Simulation summary

We ran r2SCAN meta-GGA on Ag15In4Sb [P4/mmm] and found that its states at the Fermi level is 0.27 per eV per atom.
We ran r2SCAN meta-GGA on Mn2Co4SiGe [P4/nmm] ((2+2) SL) and found that its formation energy is -0.40 eV/atom.
We ran HSE06 + SOC on rhombohedral arsenic tritelluride and found that its undoped conductivity over relaxation time (300 K) is 0.0027 ×10¹⁸ per Ω m s, its undoped conductivity over relaxation time (600 K) is 0.30 ×10¹⁸ per Ω m s and its undoped conductivity over relaxation time (900 K) is 2.0 ×10¹⁸ per Ω m s.
When CaCoOsO6 [P312] is calculated with HSE06 hybrid DFT, the sizes of the largest moments within atomic spheres (Os) is 0.42 μB.
We ran r2SCAN meta-GGA on potassium copper phosphate [Cmce] and found that its distance to the next valence band of its spin is 0.00 eV.
We ran r2SCAN meta-GGA on Ta5Ge3 [I4/mcm] (remark: metallic, and in good metals electrons carry most of the heat) and found that its electronic thermal conductivity by Wiedemann Franz at 300 K is 22 W/(m K), its bulk over shear modulus is 1.95, its longitudinal sound speed is 5.00 km/s, its transverse sound speed is 2.76 km/s, its mean sound speed is 3.08 km/s, its Debye temperature is 360 K and its minimum lattice thermal conductivity is 0.91 W/(m K).
When In2TaBr8 [P-1] is calculated with r2SCAN+rVV10, the hole density of states mass is 4.3 m_e, the effective density of valence states at 300 K is 2.2e+20 per cm³ and the distance to the next valence band of its spin is 1.29 eV.
We ran r2SCAN+rVV10 on a cubic BaZrO3 (100)/hexagonal BeO (10-10) stack and found that its work of separation is 1.91 J/m², its shortest distance across is 1.67 Å and its interface dipole is -0.525 eV.
When a vacancy of Ga next to a vacancy of Sb in zinc-blende GaSb [F-43m] is calculated with HSE06 hybrid DFT (remark: v_Sb(-1) can rearrange into a lower defect; v_Sb can rearrange into a lower defect), the binding energy (positive if they attract) (Fermi level at the conduction band's bottom) is 0.88 eV.
We ran MS1 on Mo2PdSi3 [Amm2] and found that its density of states within about 0.2 eV of the Fermi level is 0.725 states/eV per atom.
We ran r2SCAN+rVV10 on Ag2AsTeS4 [P1] and found that its mean Bader basin volume (Ag) is 20.8 Å³, its mean Bader basin volume (As) is 22.9 Å³, its mean Bader basin volume (Te) is 29.7 Å³ and its mean Bader basin volume (S) is 26.1 Å³.
When CrNb4S8 [P63/mmc] is calculated with r2SCAN+rVV10, the net magnetic moment is 0.00 μB/atom.
When NbPt6Al [P4/mmm] is calculated with r2SCAN meta-GGA, the unscreened plasma energy of free electrons is 2.09 eV, the sunlight absorbed by an opaque piece is 41 %, the daylight through a 10 nm film is 11 %, the width of hyperbolic range is 0.00 eV and the mean interband ε2 from 800 to 2500 nm is 36.
We ran r2SCAN meta-GGA on Mg3Sn(CO3)4 [R32] and found that its shear modulus is 44.9 GPa, its Young's modulus is 118 GPa, its Poisson ratio is 0.31, its density is 3.43 g/cm³, its hydrostatic bulk modulus is 100 GPa and its universal anisotropy index is 1.2.
When Sb migration by the interstitial mechanism in InGaAs2 (ordered zinc-blende, charge +1) is calculated with HSE06 hybrid DFT (remark: The search reached its limit of time before it had tried every likely hop, so a lower path is likelier than usual), the migration barrier (along [1 0 0]) is 1.00 eV.
We ran r2SCAN meta-GGA on PrCoGe [P4/nmm] and found that its quadrupole coupling size (Ge) is 5.83 MHz and its highest NQR line (Ge) is 0.939 MHz.